Calculated properties

[DFT (PBEsol)] Sr2MnZnO2SeS in P3m1: cell volume V (Z = 2) = 317.6 Å³
[DFT (PBEsol)] Ti2Au2InGa3 in Fmmm: volume of the conventional unit cell = 526.6 Å³, number of formula units Z = 4
[DFT (PBEsol)] MgZn7Se8 in Pm: conventional cell volume = 366.5 Å³, number of atoms in the cell = 16, volume per atom = 22.91 Å³
[DFT (PBE)] ZrWTe8 in P422: cell volume V (10 atoms) = 313.2 Å³
[DFT (r2SCAN)] TiMoB2 in Amm2: cell volume = 82.00 Å³, number of formula units Z = 2, volume per atom = 10.25 Å³
[r²SCAN+rVV10] PrSbTe in P4/nmm: unit cell volume (6 atoms) = 181.4 Å³
[hybrid DFT (HSE06)] PbSiCl6 in Fm-3m: unit-cell volume = 1051 Å³, number of formula units Z = 4
[DFT (r2SCAN)] Ca8Mg2NiPt in P422: cell volume V = 369.1 Å³, number of atoms in the cell = 12, volume per atom = 30.76 Å³
[DFT (LDA)] BaTa2S6 in P-31m: volume of the unit cell = 218.8 Å³, number of atoms in the cell = 9
[r²SCAN+U] KUO3 in Pm-3m: volume of the unit cell = 79.95 Å³, number of formula units Z = 1
[DFT (PBEsol)] Sb2O5 in C2/c: cell volume V (28 atoms) = 328.0 Å³
[DFT (r2SCAN)] La2NbO4 in Cm: unit cell volume = 2399 Å³, number of formula units Z = 22
[DFT (PBE)] Zn2ScGa3O8 in R-3m: volume of the conventional unit cell (hexagonal axes) = 467.6 Å³, number of formula units Z = 3
[GFN1-xTB (tight binding)] CuPt-ordered Ga2PAs in R3m: volume of the conventional unit cell (hexagonal axes) = 278.1 Å³, number of formula units Z = 3, volume per atom = 23.17 Å³
[vdW-DF3-opt1] orthorhombic RuB2: volume of the unit cell (Z = 2) = 53.77 Å³
[DFT (PBEsol)] Yb2Eu2Bi2O in I4/mmm: conventional cell volume = 358.7 Å³, number of atoms in the cell = 14, volume per atom = 25.62 Å³
[r²SCAN+rVV10] SrTeO3 in P21/c: unit cell volume = 335.0 Å³, number of atoms in the cell = 20
[SCAN+rVV10] WMoTe4 in Cmm2: unit cell volume = 311.6 Å³, number of formula units Z = 2
[DFT (PBE)] Cs2Li2TiTe4 in P42/mcm: volume of the conventional unit cell = 682.6 Å³, number of atoms in the cell = 18
[DFT (r2SCAN)] Ba3WS6 in Fm-3m: cell volume V = 1162 Å³, number of atoms in the cell = 40, volume per atom = 29.05 Å³
[DFT (PBEsol)] Sn4GaS8 in F-43m: volume of the conventional unit cell = 1203 Å³, number of atoms in the cell = 52
[MACE-MPA-0 (machine-learned potential)] PuSn3 in Pm-3m (remark: not the ground state): unit cell volume = 102.2 Å³, number of formula units Z = 1, volume per atom = 25.56 Å³
[DFT (r2SCAN)] CuAlSn2 in P-1: volume of the unit cell = 1783 Å³, number of formula units Z = 18
[rVV10] Ge2S3Te in Pmn21: unit cell volume = 293.5 Å³, number of atoms in the cell = 12, volume per atom = 24.46 Å³